Computed values

r²SCAN predicts that Sc2SnGeO7 (Cm, no. 8) has a unit cell volume (22 atoms) of 293.5 Å³.
r²SCAN predicts that ScHTe (P-6m2, no. 187) has a unit cell volume of 50.10 Å³ and a number of formula units Z of 1.
HSE predicts that CaAg2SnS4 (I222) has a unit cell volume of 390.5 Å³ and a number of formula units Z of 2.
PET-OMAD-S (machine-learned potential) predicts that TaRhAu (I4mm) has a unit cell volume of 95.61 Å³ and a number of formula units Z of 2.
r²SCAN+U gives NiMn2(BO3)2 (Pnnm, no. 58) a cell volume V (22 atoms) of 223.1 Å³.
PET-MAD-S 1.6 (machine-learned potential) predicts that CdGeNP (P3m1, no. 156) has a unit cell volume (4 atoms) of 72.66 Å³.
rev-vdW-DF2 predicts that SnPbSeTe (Pmc21, no. 26) has a unit-cell volume (8 atoms) of 260.1 Å³.
GGA-PBEsol predicts that SrAu2Cd (R-3m, no. 166) has a volume of the conventional unit cell (hexagonal axes) of 289.9 Å³ and a number of atoms in the cell of 12.
GGA-PBEsol gives Cr3MnS4 (P2/m) (remark: not the ground state) a unit cell volume (8 atoms) of 107.5 Å³.
r²SCAN predicts that Ba4SnC3 (C2/m, no. 12) has a cell volume V (16 atoms) of 536.3 Å³ and a volume per atom of 33.52 Å³.
HSEsol predicts that Cd3ZnS4 (P-43m) has a cell volume V of 185.3 Å³ and a number of formula units Z of 1.
r²SCAN gives ScIn2N3 (Cmc21, no. 36) a unit cell volume (24 atoms) of 365.7 Å³.
rev-vdW-DF2 gives Sr2PtBr2 (R-3m, no. 166) a unit-cell volume (hexagonal axes) of 496.2 Å³ and a number of atoms in the cell of 15.
B1WC predicts that Tl2NaSbO4 (I-4, no. 82) has a unit cell volume (16 atoms) of 312.1 Å³.
HSE gives PdZnAs (F-43m, no. 216) a conventional cell volume (Z = 4) of 209.5 Å³.
r²SCAN gives SrPt4Ga6 (P-6m2) a unit cell volume (11 atoms) of 190.9 Å³.